Computed values

P3121 GeO2(10-11) on I4/mmm Sr4As2O(001) was studied in r²SCAN+rVV10, where its shortest distance across equals 2.30 Å and its interface dipole equals 1.35 eV.
Within r2SCAN, dihafnium sulfide (P-3m1, trigonal) is found to have a plasma frequency of 3.47 eV, a rms Fermi velocity of 6.19 ×10⁵ m/s, a resistivity times mean free path of 26.6 ×10⁻¹⁶ Ω m², a lowest plasma frequency of 3.03 eV, a highest plasma frequency of 4.22 eV and a resistivity times mean free path along best axis of 20.1 ×10⁻¹⁶ Ω m².
C6H12Cl2CuN4O4 (P21/c, monoclinic) was studied in r²SCAN+rVV10 shifted to the HSE06 gap, where its refractive index at 589 nm (at 54° from c) equals 1.54, its refractive index at 589 nm (along b) equals 1.67 and its refractive index at 589 nm (at 25° from a) equals 1.76.
C14H9BrN2O2 (P21, monoclinic) was studied in r²SCAN+rVV10, where its energy above hull equals 322 meV/atom, its cohesive energy equals 5.27 eV/atom and its density equals 1.79 g/cm³.
triiodoborane (P63/m, hexagonal) was studied in r²SCAN+rVV10, where its rms displacement at 298 K (B, c) equals 0.182 Å, its rms displacement at 298 K (B, perpendicular to c) equals 0.170 Å, its rms displacement at 298 K (I, c) equals 0.234 Å and its rms displacement at 298 K (I, perpendicular to c) equals 0.187 Å.
tantalum molybdenum carbide (Ta2Mo2C3) (C2/m, monoclinic) was studied in r2SCAN, where its rms displacement along one axis at 298 K (Ta) equals 0.053 Å, its rms displacement along one axis at 298 K (Mo) equals 0.054 Å and its rms displacement along one axis at 298 K (C) equals 0.060 Å.
The (0 0 1) surface plane of iron cobalt silicide (Fe6CoSi) (P4/mmm, tetragonal) (top layer FeSi, then 2 Fe) was studied in r2SCAN, where its work function equals 3.94 eV.
CaBiZnVO6 (P21/m) was studied in r2SCAN, where its net magnetic moment equals 0.00 μB/atom.
Within r²SCAN+U, CaLaMnNbO6 (Pc, monoclinic) is found to have an electrons per atom (filled shells, Nb 4d) of 2.6, a band centre from the valence band top (filled shells, Nb 4d) of -4.80 eV, an electrons per atom (filled shells, O 2p) of 5.0 and a band centre from the valence band top (filled shells, O 2p) of -3.28 eV.
Electrons in Bi2SnSe4 (R-3m) was studied in HSE06 + SOC, where its highest power factor over relaxation time (with a coefficient of at least 100 microvolt per K, 900 K) equals 8.2 ×10¹⁰ W/(m K² s).
ZrNbAlC (P-6m2) was studied in r²SCAN+rVV10, where its volume equals 15.7 Å³/atom.
Within r2SCAN, the Zr-Fe-Au compound Zr4FeAu (P4/mcc, tetragonal) is found to have a mean Bader basin volume (Zr) of 18.7 Å³, a mean Bader basin volume (Fe) of 20.8 Å³ and a mean Bader basin volume (Au) of 25.7 Å³.
Within r2SCAN, the (1 1 0) surface plane of Ca-Mg-Sn compound CaMg4Sn2 (P42/mnm, tetragonal) (top layer a half layer of Mg, then Sn) is found to have a work function of 3.58 eV.
Within r2SCAN, a neutral Si-site vacancy (VSi) in AlSiCN (P3m1, trigonal) (in the silicon-rich limit) is found to have a formation energy of 8.52 eV.
The (011) surface of Cs3AsSe4 (Pnma) (ending in half a plane of Se over Se) was studied in r²SCAN+rVV10, where its filled surface states above valence top equals 0.27 eV and its tensile surface stress averaged over directions equals 0.2 N/m.
Within r2SCAN, Y6Al3S14 (P3) is found to have a mean Bader charge (Y) of 2.06 e, a mean Bader charge (Al) of 2.36 e and a mean Bader charge (S) of -1.39 e.